First-principles data

r2SCAN with HSE06 band edges gives the Siᵢ defect in Ba₅Si₂N₆ (P2₁2₁2₁) a N_unpaired (q = +4) of 0.00, a N_unpaired (q = +2) of 0.00, a N_unpaired (q = +1) of 1 and a N_unpaired (q = 0) of 0.00.

DFT-PBEsol gives HfZr₂Pd₂ (P4/nmm) an enthalpy of formation of -0.56 eV per atom.